SnTiS2Se2 in P-3m1 by HSE06+D3(BJ) → bulk modulus B 45 GPa
Zn3IrBa in P4/nmm by r2SCAN meta-GGA → free-carrier plasma energy without interband screening 4.47 eV, lowest plasmon energy 12.17 eV, opaque-surface solar absorptance α_sol 58 %, T_vis of a 10 nm film 50 %, spectral width of the hyperbolic regime 0.00 eV, avg. Im ε_inter for λ from 800 to 2500 nm 4.8
PuNp2K3Te6 in C2/m by r2SCAN+rVV10 → Pu–Te nearest-neighbor distance 3.16 Å, Np–Te nearest-neighbor distance 3.17 Å, K–Te nearest-neighbor distance 3.50 Å
Mn2K3GeCl9 in P-3m1 by r2SCAN+U+rVV10 → formation energy relative to the convex hull 53 meV per atom, crystallographic density D_x 2.65 g/cm3
ZnAu4Ag in C2/m by r2SCAN meta-GGA → Au–Zn nearest-neighbor distance 2.84 Å, Ag–Au nearest-neighbor distance 2.85 Å
NbZrN2 in P4/mmm, [110], [001] shear strain component = +2.25% by r2SCAN meta-GGA (remark: without LO-TO splitting) → highest optical phonon frequency at Γ 517 cm^-1
Pt2IrV3 in P4/mmm by r2SCAN meta-GGA → bulk modulus B 236 GPa
NiAg3F6 in P2_1/c by r2SCAN+U → electron DOS effective mass 4.3 m_e, effective conduction band density of states (300 K) 2.2e+20 cm^-3, E(next same-spin CB) − E(lowest CB) 0.00 eV, energy of the opposite-spin conduction band minimum above the CBM 1.83 eV, effective mass (holes) 20 m_e, density-of-states mass m_d* for holes 23 m_e